compound	symmetry	theory	result
Ce7Pt3	P6_3mc, no. 186	r2SCAN	max. atomic-sphere spin moment m_s 1.02 μ_B; average spin splitting in the highest 1 eV of occupied states 0.018 eV; average spin splitting within 1 eV above the conduction band minimum 0.010 eV; highest degree of spin polarisation of an electric current 7 %; energy by which the best altermagnetic configuration is favored over the best non-altermagnetic one 2.0 meV per magnetic atom
Ca4MnN4	P-1, no. 2	r2SCAN	max. atomic-sphere spin moment m_s 2.23 μ_B
Rb3W2Cl9	P6_3/mmc, no. 194	r2SCAN+U+rVV10	max. atomic-sphere spin moment m_s 1.76 μ_B; energy by which the best altermagnetic configuration is favored over the best non-altermagnetic one -3.4 meV per magnetic atom
NbV5Ru4	P4/mmm, no. 123	r2SCAN	max. atomic-sphere spin moment m_s 0.89 μ_B